Cu2ZnAl (space group Pmm2)
functional: DFT (r2SCAN)
colour CIELAB (L*): 78
colour CIELAB (a*): -6
colour CIELAB (b*): -9
colour CIELAB (C*): 11

KIrPtGe2 (space group I-4m2)
functional: DFT (r2SCAN)
unscreened plasma energy of free electrons: 3.02 eV
least unscreened plasma energy over polarisations: 1.70 eV
lowest plasmon: 13.27 eV
sunlight absorbed by an opaque piece: 56 %
daylight through a 10 nm film: 28 %
width of hyperbolic range: 0.04 eV

Hf2TaAl (space group P4/mmm)
functional: DFT (r2SCAN)
colour CIELAB (L*): 79
colour CIELAB (a*): 0.00
colour CIELAB (b*): 0.00
colour CIELAB (C*): 0.00

MnPt4Cu4 (space group I4/mmm)
functional: DFT (r2SCAN)
states at the Fermi level per eV per atom of its element (Mn 3d): 0.30
states at the Fermi level per eV per atom of its element (Pt 5d): 0.59
states at the Fermi level per eV per atom of its element (Cu 3d): 0.21

LiAcNp2N4 (space group Cmcm)
functional: DFT (r2SCAN)
volume: 14.9 Å³ per atom

tetragonal CuAlSe2 (101) grown on tetragonal ZnGeP2 (101), lattice match 2
functional: r²SCAN+rVV10
work of separation: 1.18 J/m²
shortest distance across: 2.17 Å

BaNiF6 (space group R-3m)
functional: r²SCAN+U
electron density of states mass: 8.5 m_e
effective density of conduction states at 300 K: 6.3e+20 per cm³
distance to the next conduction band: 0.25 eV
hole mass: 4.5 m_e
hole density of states mass: 11 m_e
effective density of valence states at 300 K: 9.3e+20 per cm³

GaAlP2 (space group R-3m), (11-20) surface, 3.8 Å film
functional: DFT (r2SCAN)
surface ionization energy: 5.25 eV

ZnGe2P (space group Pmm2)
functional: DFT (r2SCAN)
states at the Fermi level: 0.16 per eV per atom

Ba3SrMg (space group Pm-3m)
functional: DFT (r2SCAN)
states at the Fermi level: 0.94 per eV per atom

gamma-WO3, under uniaxial strain of -3% in the [100] direction
functional: r²SCAN+rVV10
energy relative to the unstrained cell: 2.789 meV/atom
uniaxial stress, positive in tension: -5.862 GPa

Co3In2B2 (space group Cmmm)
functional: DFT (r2SCAN)
lowest optical phonon at the zone centre (negative if imaginary): 47.79 cm⁻¹